Calculations on CaFe2O4-type Dy2BaO4 with r2SCAN (remark: 4f levels left out) yield an energy above hull (E_hull) of 0.0 meV atom⁻¹ and a mass per unit volume of 8.04 g/cm^3. With r2SCAN, we obtain for Mg3PN [P21/m] an energy above hull (E_hull) of 77 meV atom⁻¹, a cohesion energy of 3.48 eV atom⁻¹ and a mass per unit volume of 2.20 g/cm^3. Calculations on FeLiF5 [C2/c] with r²SCAN+U yield an energy above hull (E_hull) of 13 meV atom⁻¹ and a mass per unit volume of 3.23 g/cm^3. With r²SCAN+rVV10, we obtain for C11H16N2O2SiW [P-1] an energy above hull (E_hull) of 343 meV atom⁻¹, a cohesion energy of 4.72 eV atom⁻¹, a mass per unit volume of 2.06 g/cm^3 and an E_form (SOC) of -0.156 eV atom⁻¹. With r²SCAN+rVV10, we obtain for CuLa2KS4 [Cmcm] an energy above hull (E_hull) of 12 meV atom⁻¹, a cohesion energy of 5.18 eV atom⁻¹ and a mass per unit volume of 4.14 g/cm^3. With r²SCAN+rVV10, we obtain for Tl2CdTe2O6 [C2/m] an energy above hull (E_hull) of 85 meV atom⁻¹, a cohesion energy of 3.62 eV atom⁻¹, a mass per unit volume of 7.34 g/cm^3 and an E_form (SOC) of -1.018 eV atom⁻¹. Calculations on NiYIO6 [P312] with r2SCAN yield an energy above hull (E_hull) of 0.0 meV atom⁻¹, a cohesion energy of 4.61 eV atom⁻¹, a mass per unit volume of 5.57 g/cm^3 and an E_form (SOC) of -1.595 eV atom⁻¹. With r²SCAN+rVV10, we obtain for tin monosulfide (SnS) [P3m1] an energy above hull (E_hull) of 112 meV atom⁻¹, a cohesion energy of 3.68 eV atom⁻¹, a mass per unit volume of 4.53 g/cm^3 and an E_form (SOC) of -0.401 eV atom⁻¹. Experiment gives SnS (Pnma) a cohesive energy of 682 kJ/mol (heats of formation) and a formation enthalpy of -100 kJ/mol (298 K). Experiment gives SnS (herzenbergite, GeS type, Pnma) a density of 5.197 g/cm³ (298 K, X-ray diffraction). With r2SCAN, we obtain for K2RuCl2F4 [C2/m] an energy above hull (E_hull) of 0.0 meV atom⁻¹, a cohesion energy of 3.80 eV atom⁻¹ and a mass per unit volume of 2.76 g/cm^3. Calculations on Ca4BiSbS [I4mm] with r²SCAN+rVV10 yield an energy above hull (E_hull) of 81 meV atom⁻¹, a cohesion energy of 3.91 eV atom⁻¹, a mass per unit volume of 4.00 g/cm^3 and an E_form (SOC) of -1.431 eV atom⁻¹. Calculations on Fr2K4Zn2O5 [C2/m] with r2SCAN yield an energy above hull (E_hull) of 0.0 meV atom⁻¹, a mass per unit volume of 4.84 g/cm^3 and an E_form (SOC) of -1.398 eV atom⁻¹. Calculations on U8ThO18 [P-1] with r²SCAN+U yield an energy above hull (E_hull) of 11 meV atom⁻¹ and a mass per unit volume of 10.77 g/cm^3. With r²SCAN+rVV10, we obtain for C14H6BiClN2O4 [P-1] an energy above hull (E_hull) of 195 meV atom⁻¹, a cohesion energy of 5.58 eV atom⁻¹, a mass per unit volume of 2.73 g/cm^3 and an E_form (SOC) of -0.317 eV atom⁻¹. Calculations on BaTiSi2O7 [C2] with r2SCAN yield an energy above hull (E_hull) of 142 meV atom⁻¹, a cohesion energy of 6.36 eV atom⁻¹ and a mass per unit volume of 4.28 g/cm^3. Calculations on Li2GeV2SiO10 [Pm] with r2SCAN yield an energy above hull (E_hull) of 51 meV atom⁻¹, a cohesion energy of 5.53 eV atom⁻¹ and a mass per unit volume of 3.36 g/cm^3. Calculations on RbKHF [R3m] with r2SCAN yield an energy above hull (E_hull) of 15 meV atom⁻¹, a cohesion energy of 2.78 eV atom⁻¹ and a mass per unit volume of 2.69 g/cm^3. With r²SCAN+rVV10, we obtain for RhSeBr [P21/m] an energy above hull (E_hull) of 0.0 meV atom⁻¹, a cohesion energy of 3.90 eV atom⁻¹ and a mass per unit volume of 6.44 g/cm^3. With r²SCAN+rVV10, we obtain for PuNa2Cs3Cl9 [P-3m1] an energy above hull (E_hull) of 35 meV atom⁻¹, a cohesion energy of 3.60 eV atom⁻¹, a mass per unit volume of 3.62 g/cm^3 and an E_form (SOC) of -2.273 eV atom⁻¹. With r²SCAN+rVV10, we obtain for ordered CdSe0.2S0.8 [R3m] an energy above hull (E_hull) of 7 meV atom⁻¹, a cohesion energy of 2.93 eV atom⁻¹ and a mass per unit volume of 4.98 g/cm^3. With r²SCAN+rVV10, we obtain for C16H14N4O3S [P-1] an energy above hull (E_hull) of 328 meV atom⁻¹, a cohesion energy of 4.97 eV atom⁻¹ and a mass per unit volume of 1.56 g/cm^3. With r2SCAN, we obtain for PtAcCsO3 [C2/m] an energy above hull (E_hull) of 30 meV atom⁻¹, a cohesion energy of 5.17 eV atom⁻¹, a mass per unit volume of 8.74 g/cm^3 and an E_form (SOC) of -2.102 eV atom⁻¹. With r²SCAN+rVV10, we obtain for C6H11Cl5OZr [P-1] an energy above hull (E_hull) of 69 meV atom⁻¹, a cohesion energy of 4.33 eV atom⁻¹ and a mass per unit volume of 1.92 g/cm^3. Calculations on MoLa3O7 [P212121] with r²SCAN+U yield an energy above hull (E_hull) of 0.0 meV atom⁻¹ and a mass per unit volume of 6.31 g/cm^3. With r²SCAN+rVV10, we obtain for UHg2RbCl6 [P-3m1] an energy above hull (E_hull) of 144 meV atom⁻¹, a cohesion energy of 3.22 eV atom⁻¹, a mass per unit volume of 4.52 g/cm^3 and an E_form (SOC) of -1.592 eV atom⁻¹.